DFT results

Compound  Method  Remark  Valence offset (film less substrate) [eV]  Conduction offset (film less substrate) [eV]
YFeO3(110)/TeO3(01-12) junction  r2SCAN+rVV10 with HSE06 band edges  -  1.51  2.00
CuPN2(100)/BaMg2As2(0001) junction  r2SCAN+rVV10 with HSE06 band edges  -  -0.34  1.38
MgF2(110)/RbTmO2(0001) junction  r2SCAN+rVV10 with HSE06 band edges  4f levels left out  -8.13  -3.62
BeSe(110)/ZrSe2(0001) junction  r2SCAN+rVV10 with HSE06 band edges  -  -0.557  1.93
Ba2OTe(001)/Si(100) junction  r2SCAN+rVV10 with HSE06 band edges  -  -1.44  -0.14
P63/mmc BN(0001) on Fm-3m MgO(100)  r2SCAN+rVV10 with HSE06 band edges  -  -0.223  -1.40
LaYO3(110)/FeAs2(001) junction  r2SCAN+rVV10 with HSE06 band edges  -  -2.76  2.27
hexagonal Si3N4(10-10)/Rb2Te(111) junction  r2SCAN+rVV10 with HSE06 band edges  -  -1.93  1.34